r2SCAN+rVV10 predicts that monoclinic InBr$_{3}$ (space group C2/m, monoclinic) has a cohesive energy of 2.78 eV/atom. Measurements on InBr3 (C2/m) find a cohesive energy of 2.59 eV per atom (heats of formation).

diffusion Monte Carlo predicts that ICl (space group P21/c) (on the r2SCAN+rVV10 structure) has a cohesive energy of 1.48 eV/atom.

r2SCAN meta-GGA predicts that BaIrO3 (space group Pm-3m) has a cohesive energy of 5.22 eV/atom.

r2SCAN meta-GGA predicts that hexagonal La$_{2}$O$_{3}$ has a cohesive energy of 6.96 eV/atom. When it is measured, the cohesive energy is 7.052 eV per atom (heats of formation).